- orthorhombic FrCoAmSe3 (Cmcm): r2SCAN+rVV10 V/N 30.6 A^3/atom
- rhombohedral Na2ZrSeO6 (R-3), (0001) biaxial strain, ε = -2%: HSE06 hybrid DFT V/N 10.7 A^3/atom